Computed values

orthorhombic RhPt2B (Pmmn, no. 59) by SevenNet-l3i5 (machine-learned potential) → formation energy -0.2 eV per atom
monoclinic Sc2ZnSi (P2_1/m, no. 11) by r²SCAN → formation energy -0.6 eV per atom
trigonal Hf2S3Se (P-3m1, no. 164) by r²SCAN+rVV10 (remark: doubtful: it includes the strain energy of another functional's geometry) → formation energy -1.8 eV per atom
rhombohedral CuInGaO4 (R3m, no. 160) by r²SCAN+U → formation energy -1.6 eV per atom
beta-NiAl by r²SCAN → formation energy -0.7 eV per atom [expt.: formation enthalpy = -28.3 kcal/mol (CsCl type, 298 K)]
monoclinic Tl3AgZr2Se6 (C2/m, no. 12) by r²SCAN+rVV10 → formation energy -1.0 eV per atom
monoclinic Na2CuBr4 (C2/m, no. 12) by r²SCAN+U+rVV10 → formation energy -1.2 eV per atom
rhombohedral Sr6ScGa(BO3)6 (R-3, no. 148) by HSE06 → formation energy -2.9 eV per atom
TiSe (P63/mmc) by r²SCAN → formation energy -1.3 eV per atom [expt.: TiSe (phase not stated): formation enthalpy = -222 kJ/mol (298.15 K, provisional value, uncertainty 42 kJ/mol, phase homogeneity range uncertain, calorimetry)]
monoclinic Ir3PdSn4 (P2/m, no. 10) by r²SCAN → formation energy -0.3 eV per atom
orthorhombic Sn3Si6C (Imm2, no. 44) by AM05 (remark: doubtful: it includes the strain energy of another functional's geometry) → formation energy 0.4 eV per atom
orthorhombic La3Zn8 (Immm, no. 71) by r²SCAN → formation energy -0.4 eV per atom